{"formula": "Ga2Ir4NiZn", "sg": "P4/mmm, no. 123", "xc": "DFT-r2SCAN", "modulus of the Ni atomic spin moment with SO coupling [μ_B]": 1.14, "modulus of the Ir atomic spin moment with SO coupling [μ_B]": 0.24, "total spin magnetic moment with spin-orbit coupling [μB per formula unit]": 2.07}
{"formula": "Ce3Na4PuS8", "sg": "R-3m, no. 166", "xc": "DFT-r2SCAN", "modulus of the Ce atomic spin moment with SO coupling [μ_B]": 0.98, "modulus of the Pu atomic spin moment with SO coupling [μ_B]": 4.57}
{"formula": "Br6CsNp", "sg": "P-31c, no. 163", "xc": "r²SCAN+U", "modulus of the Np atomic spin moment with SO coupling [μ_B]": 2.30}
{"formula": "AmFI", "sg": "P4/nmm, no. 129", "xc": "r²SCAN+rVV10", "modulus of the Am atomic spin moment with SO coupling [μ_B]": 6.12}
{"formula": "K2NpPaS4", "sg": "P2/m, no. 10", "xc": "r²SCAN+rVV10", "modulus of the Pa atomic spin moment with SO coupling [μ_B]": 1.06, "modulus of the Np atomic spin moment with SO coupling [μ_B]": 3.58}
{"formula": "ClF6Rb2W", "sg": "P1, no. 1", "xc": "r²SCAN+U", "modulus of the W atomic spin moment with SO coupling [μ_B]": 0.43, "total spin magnetic moment with spin-orbit coupling [μB per formula unit]": 0.96}
{"formula": "K2TlMnI6", "sg": "P1", "xc": "r²SCAN+U+rVV10", "modulus of the Mn atomic spin moment with SO coupling [μ_B]": 4.50, "total spin magnetic moment with spin-orbit coupling [μB per formula unit]": 4.16}
{"formula": "H2PaTe", "sg": "Pmmn, no. 59", "xc": "DFT-r2SCAN", "modulus of the Pa atomic spin moment with SO coupling [μ_B]": 0.66, "total spin magnetic moment with spin-orbit coupling [μB per formula unit]": 0.97}
{"formula": "MnPt5", "sg": "P-62m", "xc": "DFT-r2SCAN", "modulus of the Mn atomic spin moment with SO coupling [μ_B]": 4.10}
{"formula": "barium manganese tantalate (Ba3MnTa2O9)", "sg": "P-3m1, no. 164", "xc": "r²SCAN+U", "modulus of the Mn atomic spin moment with SO coupling [μ_B]": 4.24}
{"formula": "Cl9KMn2Tl3", "sg": "P-3m1, no. 164", "xc": "r²SCAN+U+rVV10", "modulus of the Mn atomic spin moment with SO coupling [μ_B]": 4.13, "total spin magnetic moment with spin-orbit coupling [μB per formula unit]": 9.00}
{"formula": "Cl5I2K2Pu2", "sg": "I4/mmm, no. 139", "xc": "r²SCAN+rVV10", "modulus of the Pu atomic spin moment with SO coupling [μ_B]": 4.93}
{"formula": "Cr2Pd9Te", "sg": "P4/mmm, no. 123", "xc": "DFT-r2SCAN", "modulus of the Cr atomic spin moment with SO coupling [μ_B]": 3.41}
{"formula": "AlCr2Te6Tl2", "sg": "C2/m, no. 12", "xc": "r²SCAN+rVV10", "modulus of the Cr atomic spin moment with SO coupling [μ_B]": 3.14, "total spin magnetic moment with spin-orbit coupling [μB per formula unit]": 5.81}
{"formula": "CdF8HgNa2", "sg": "P-1, no. 2", "xc": "DFT-r2SCAN", "modulus of the Hg atomic spin moment with SO coupling [μ_B]": 0.25, "modulus of the Cd atomic spin moment with SO coupling [μ_B]": 0.15, "modulus of the F atomic spin moment with SO coupling [μ_B]": 0.13}
{"formula": "AuFe2La5", "sg": "I4/mcm, no. 140", "xc": "DFT-r2SCAN", "modulus of the Fe atomic spin moment with SO coupling [μ_B]": 2.57}
{"formula": "GdSbSe", "sg": "P4/nmm, no. 129", "xc": "r²SCAN+rVV10", "modulus of the Gd atomic spin moment with SO coupling [μ_B]": 7.00}
{"formula": "neptunium triiodide (NpI3)", "sg": "Cmcm, no. 63", "xc": "r²SCAN+rVV10", "modulus of the Np atomic spin moment with SO coupling [μ_B]": 3.73}
{"formula": "Tl2ScNpSe4", "sg": "P2/m", "xc": "r²SCAN+rVV10", "modulus of the Np atomic spin moment with SO coupling [μ_B]": 3.50}
{"formula": "O11U2Y4", "sg": "C2, no. 5", "xc": "r²SCAN+U", "modulus of the U atomic spin moment with SO coupling [μ_B]": 0.82, "total spin magnetic moment with spin-orbit coupling [μB per formula unit]": 1.84}
{"formula": "Sr2NpTiO6", "sg": "C2/m", "xc": "r²SCAN+U", "modulus of the Np atomic spin moment with SO coupling [μ_B]": 2.43}
{"formula": "BiFe2O8Pa", "sg": "I-4m2, no. 119", "xc": "r²SCAN+U", "modulus of the Fe atomic spin moment with SO coupling [μ_B]": 3.69}
{"formula": "Ac5Np2S12", "sg": "C2/m, no. 12", "xc": "r²SCAN+rVV10", "modulus of the Np atomic spin moment with SO coupling [μ_B]": 2.42}
{"formula": "O8S2TlV", "sg": "P-3, no. 147", "xc": "r²SCAN+U", "modulus of the V atomic spin moment with SO coupling [μ_B]": 1.57, "total spin magnetic moment with spin-orbit coupling [μB per formula unit]": 2.00}